Calculated properties

Bi4Ni2Mg (space group Cmcm), Bi 4f level, reference: bismuth, in space group 166 / r2SCAN / binding energy from the Fermi level 156.81 eV / binding energy shift -0.19 eV / initial state part of the shift 0.07 eV / screening part of the shift -0.26 eV
FeMn3Nb12 (space group Fm-3), double counting: fixed, bands: r2scan, kelvin: 600 / r²SCAN+DMFT at 600 K with a fixed double counting, paramagnetic / paramagnet's gap by DMFT 0.0 eV / mass enhancement by DMFT 1.22 / electronic heat capacity coefficient γ by DMFT, per formula unit 38.1 mJ/(mol K²) / paramagnet's largest lasting local moment along one axis by DMFT 0.48 μB / largest instantaneous local moment along one axis by DMFT 2.13 μB